crystal  space group  system  theory  remark  result
orthorhombic LaPdSb3  Pbcm, no. 57  -  r2SCAN+rVV10  -  spectral width of the hyperbolic regime 0.00 eV; ⟨ε_2^inter⟩ (800–2500 nm) 37
orthorhombic chromium antimony trisulfide  Pnma, no. 62  -  r2SCAN+rVV10  -  T_MFA 209 K; Weiss temperature θ_W 209 K; magnon band width 57 meV
ScMgAlO4  R3m  -  hybrid DFT (HSE06)  -  calculated band gap 6.11 eV
rhombohedral Ba2SrTeO6  R-3, no. 148  N_{O} center  r2SCAN with HSE06 band edges  further charges may be stable  ZPL of the conduction-band-to-defect transition (initial charge state 0) 2.83 eV; Franck–Condon shift for electron capture at charge 0 1.18 eV; average phonon energy for electron capture in charge state 0 49 meV; Huang–Rhys factor (lower bound) for electron capture in the 0 charge state 24.0; emission peak energy for radiative electron capture in charge state 0 1.65 eV
KVO2(SO4)  P212121  -  hybrid DFT (HSE06)  -  high-frequency dielectric constant 2.98; n 1.73; birefringence 0.112; sub-bandgap reflectance 0.071; electronic dipole polarizability 11.9 Å³ per formula unit
trigonal SrZn2Sb2  P-3m1, no. 164  vanadium-on-Zn substitution  r2SCAN+rVV10 with HSE06 band edges  further charges may be stable  number of singly occupied orbitals in the 0 charge state 3
tetragonal Ag2SnCl4  I4_1/amd, no. 141  -  r2SCAN+rVV10  -  magnitude of e²qQ/h at the Cl site 5.76 MHz; highest pure quadrupole resonance frequency of chlorine 3.28 MHz
monoclinic Y4CoSe3  P2/c, no. 13  -  hybrid DFT (HSE06)  -  calculated minimum direct band gap 0.64 eV
tetragonal lanthanum vanadate  I4_1/amd, no. 141  +1% uniaxial strain along [100]  SOGGA  doubtful  harmonic mean of the directional hole effective masses 1.457 m₀
ScO2  C2/m  at 300 K  DFT (r2SCAN)  -  50% thermal conductivity accumulation frequency 148 cm^-1; 90% thermal conductivity accumulation frequency 313 cm^-1
X2-Lu2SiO5  C2/c  -  DFT (r2SCAN)  -  average volume of lutetium atoms by Bader partitioning 12.1 Å³; average volume of silicon atoms by Bader partitioning 2.8 Å³; average volume of oxygen atoms by Bader partitioning 15.1 Å³
orthorhombic Pb3Hg3SeTe5  Pmm2, no. 25  -  OFR2  doubtful: it includes the strain energy of another functional's geometry  enthalpy of formation -0.16 eV per atom
MgPbSe2  P-3m1  -  DFT (PBEsol)  -  lowest optical phonon frequency at Γ (imaginary shown as negative) 59.01 cm^-1
chalcopyrite TlCuS2  I-42d, no. 122  -  DFT (r2SCAN)  -  principal component of the electric field gradient at the sulfur site -7.97 ×10²¹ V/m²; asymmetry parameter of the electric field gradient at S 0.46; magnitude of e²qQ/h at the S site 13.4 MHz; highest pure quadrupole resonance frequency of sulfur 6.93 MHz
monoclinic TaNb3V4O20  Pm, no. 6  -  DFT (r2SCAN)  -  electron density-of-states effective mass 0.94 m₀; effective density of states in the conduction band at room temperature 2.3e+19 cm^-3; energy separation to the next conduction band 0.00 eV; effective mass (holes) 2.8 m₀; hole density-of-states effective mass 4.7 m₀; effective DOS N_v (T = 300 K) 2.5e+20 cm^-3
orthorhombic MnFe3B4  Pmm2, no. 25  neutral O_{i} center, 32-atom cell  hybrid DFT (HSE06)  -  average DOS within approximately ±0.4 eV of the Fermi level 0.214 states/eV per atom; DOS spin polarization near E_F -20.12 %; cell spin magnetic moment 38.98 μB; highest spin moment of any atom 2.886 μB